Computed values

Formula & Space group & Case & Method & B$_0$ [GPa] \\
\hline
trigonal Ti$_2$Si$_3$C$_5$ & P3m1 & - & DFT (PBEsol) & 195 \\
hexagonal Be$_3$BaO$_4$ & P-62c & - & r2SCAN meta-GGA & 144 \\
monoclinic ZnPdCa$_2$ & P2$_1$/m & - & r2SCAN meta-GGA & 42 \\
La2MgMnSe5 & Cmc21 & - & r2SCAN meta-GGA & 62 \\
cubic SnAlLi & F-43m & on the lattice of LiAlGe & PET-OMAD-S (machine-learned potential) & 105 \\
monoclinic PdNb$_2$S$_5$ & C2/m & - & r2SCAN meta-GGA & 64 \\
tetragonal RuCoNbSc & P4mm & - & r2SCAN meta-GGA & 158 \\
GaMoO4F & P4/nmm & - & DFT (PBEsol) & 101 \\